DFT results

Crystal, Symmetry, Case, Theory, Remark, Result
WTi4Ge3, I4/mcm, -, r²SCAN, -, energy above the convex hull 27 meV/atom; crystal binding energy relative to isolated atoms 5.41 eV per atom; density of states at the Fermi level 0.46 per eV per atom; γ_bare 8.56 mJ/(mol K²); crystal density 7.84 g cm⁻³; formation energy with SOC -0.618 eV per atom
La3ScZn4, P4/mmm, -, r²SCAN, -, energy above the convex hull 33 meV/atom; crystal binding energy relative to isolated atoms 3.03 eV per atom; density of states at the Fermi level 1.01 per eV per atom; γ_bare 19.04 mJ/(mol K²); crystal density 6.19 g cm⁻³
TiZn2Al5, C2/m, -, r²SCAN, -, energy above the convex hull 60 meV/atom; crystal binding energy relative to isolated atoms 3.36 eV per atom; density of states at the Fermi level 0.30 per eV per atom; γ_bare 5.68 mJ/(mol K²); crystal density 4.11 g cm⁻³
MoO2F, P3121, -, "r2SCAN+rVV10, harmonic, at constant volume", -, "molar heat capacity at constant volume at 298 K (harmonic, r²SCAN) 75.6 J/(mol K)"
TaSc3N4, Cmmm, -, "r2SCAN, harmonic", -, "upper-to-lower edge frequency ratio of the lowest phonon band gap (r2SCAN, 1 if no gap) 1.05; phonon zero-point energy computed with the r2SCAN functional 70.4 meV/atom; harmonic vibrational entropy at 298 K from r2SCAN 129.6 J/(mol K)"
Sc39N34, P-3m1, -, r²SCAN, -, energy above the convex hull 17 meV/atom; crystal binding energy relative to isolated atoms 6.41 eV per atom; density of states at the Fermi level 0.16 per eV per atom; γ_bare 27.0 mJ/(mol K²); crystal density 4.12 g cm⁻³
FeSr2F7, P21/c, -, r2SCAN+U, -, heat capacity Cv at 50 K 40 J/(mol K); heat capacity Cv at 100 K 108 J/(mol K); heat capacity Cv at 200 K 187 J/(mol K); heat capacity Cv at 298 K 217 J/(mol K); heat capacity Cv at 600 K 241 J/(mol K); heat capacity Cv at 1000 K 246 J/(mol K)
infinite-layer CuSrO2, -, -, PBEsol+DMFT, -, Sommerfeld coefficient 2.708 mJ/(mol K²)
Ti3NiS6, P-31c, -, r²SCAN, -, vib. entropy (50 K) 13 J/(mol K); vib. entropy (100 K) 62 J/(mol K); vib. entropy (200 K) 170 J/(mol K); vib. entropy (298 K) 254 J/(mol K); vib. entropy (600 K) 418 J/(mol K); vib. entropy (1000 K) 543 J/(mol K)
trirutile-type Al2TeO6, -, -, r²SCAN, -, vib. entropy (50 K) 1.8 J/(mol K); vib. entropy (100 K) 14.4 J/(mol K); vib. entropy (200 K) 58.5 J/(mol K); vib. entropy (298 K) 108.9 J/(mol K); vib. entropy (600 K) 231.3 J/(mol K); vib. entropy (1000 K) 337.5 J/(mol K)
CoW5, Cmmm, -2.25% uniaxial strain along [100], PBEsol+DMFT, -, Sommerfeld coefficient 36.870 mJ/(mol K²)
"co-substituted Au2Al (Zn on 5/16 Au sites, Ga on 2/8 Al sites)", -, -, r²SCAN, it fails the test of stability, volume change relative to the constituent elements -1.60 %; formation enthalpy ΔHf -0.249 eV/atom; ΔE vs. competing phases 0.068 eV/atom
ordered ZrPtCuIn0.5Al0.5, P-4m2, -, r²SCAN, -, energy above the convex hull 39 meV/atom; crystal binding energy relative to isolated atoms 5.30 eV per atom; density of states at the Fermi level 0.36 per eV per atom; γ_bare 3.40 mJ/(mol K²); crystal density 10.54 g cm⁻³; formation energy with SOC -0.731 eV per atom
AlBP2, Cm, -, GGA-PBEsol, -, coefficient of linear expansion at room temperature averaged over the three principal axes 2.684 ×10⁻⁶ K⁻¹; Grüneisen coefficient at a temperature of 300 K 0.456; isobaric heat capacity Cp at room temperature 74.16 J/(mol K); S at 298.15 K 66.64 J/(mol K)
Au8Ag3Pd, P-1, -, r²SCAN, -, energy above the convex hull 3 meV/atom; crystal binding energy relative to isolated atoms 3.42 eV per atom; density of states at the Fermi level 0.26 per eV per atom; γ_bare 7.4 mJ/(mol K²); crystal density 16.13 g cm⁻³; formation energy with SOC -0.077 eV per atom
AuSc4C2As, P-6m2, -, r²SCAN, -, energy above the convex hull 83 meV/atom; crystal binding energy relative to isolated atoms 5.55 eV per atom; density of states at the Fermi level 0.56 per eV per atom; γ_bare 10.56 mJ/(mol K²); crystal density 5.96 g cm⁻³; formation energy with SOC -0.846 eV per atom
InIrMg2Ba, P4/mmm, -, r²SCAN, -, energy above the convex hull 50 meV/atom; crystal binding energy relative to isolated atoms 3.40 eV per atom; density of states at the Fermi level 0.46 per eV per atom; γ_bare 5.35 mJ/(mol K²); crystal density 6.02 g cm⁻³; formation energy with SOC -0.397 eV per atom
Zn3La4Si, P4/mmm, -, r²SCAN, -, energy above the convex hull 78 meV/atom; crystal binding energy relative to isolated atoms 3.49 eV per atom; density of states at the Fermi level 0.95 per eV per atom; γ_bare 17.92 mJ/(mol K²); crystal density 6.13 g cm⁻³
2H-VTe2, -, on the lattice of TaTe2, PBEsol+DMFT, -, Sommerfeld coefficient 22.785 mJ/(mol K²)
Au2PdTe6, P-31m, -, r2SCAN+rVV10, -, energy above the convex hull 7 meV/atom; crystal binding energy relative to isolated atoms 3.17 eV per atom; density of states at the Fermi level 0.51 per eV per atom; γ_bare 10.89 mJ/(mol K²); crystal density 9.22 g cm⁻³; formation energy with SOC -0.154 eV per atom
ZnMnLa2N, P4/mmm, -, r²SCAN, -, energy above the convex hull 2 meV/atom; crystal binding energy relative to isolated atoms 4.22 eV per atom; density of states at the Fermi level 0.29 per eV per atom; γ_bare 3.40 mJ/(mol K²); crystal density 6.43 g cm⁻³
Be5Mg7Si6O24, P1, -, "r2SCAN, quasi-harmonic to first order, at constant pressure, with the electrons' part, if any", -, "CP (r²SCAN, T = 300 K) 651 J/(mol K)"
Ag6Ni, R-3m, -, PBEsol+DMFT, -, Sommerfeld coefficient 10.402 mJ/(mol K²)
Mn5As4, I4/m, -, r²SCAN, -, energy above the convex hull 56 meV/atom; crystal binding energy relative to isolated atoms 3.45 eV per atom; density of states at the Fermi level 0.52 per eV per atom; γ_bare 11.07 mJ/(mol K²); crystal density 5.90 g cm⁻³